compound; symmetry; theory; remark; result
In2PAs; C2; DFT-PBE; -; "cell volume V 672.0 Å³; number of atoms in the cell 24; volume per atom 28.00 Å³"
Fe13Ir3; Pm-3m; DFT-r2SCAN; -; "cell volume V 199.2 Å³; number of atoms in the cell 16"
Co₂CrNaS₄; P3m1, no. 156; DFT-r2SCAN; -; "cell volume V 143.3 Å³; number of formula units Z 1; volume per atom 17.91 Å³"
YCuSi; P-6m2; OFR2; doubtful: it relaxed to a cell whose proportions differ from the given one's by over 8%; "cell volume V (Z = 1) 55.34 Å³; volume per atom 18.45 Å³"
ordered YSb₂O₄Br₀.₅Cl₀.₅; I4/mmm, no. 139; DFT-r2SCAN; -; "cell volume V 509.6 Å³; number of atoms in the cell 32"
indium phosphide; P4₂/mnm, no. 136; PET-OMAD-S (machine-learned potential); -; cell volume V (Z = 4) 214.5 Å³
CLaN₃Th₃; Pm3̄m, no. 221; HSEsol; -; "cell volume V 140.9 Å³; number of formula units Z 1"
wurtz-stannite AgCd₂GaS₄; -; DFT-PBE; -; "cell volume V (16 atoms) 385.4 Å³; volume per atom 24.09 Å³"
(H3O)H2OF; C2/m; r2SCAN+rVV10; -; cell volume V (Z = 4) 237.8 Å³
manganese selenide; R3̄m, no. 166; PBEsol+U; -; "cell volume V (hexagonal axes, Z = 3) 122.1 Å³; volume per atom 20.35 Å³"
MnP-type chromium phosphide; -; DFT-PBE; -; "cell volume V 96.90 Å³; number of formula units Z 4; volume per atom 12.11 Å³"
Ruddlesden-Popper strontium orthotitanate; -; DFT-r2SCAN; -; "cell volume V 190.3 Å³; number of atoms in the cell 14"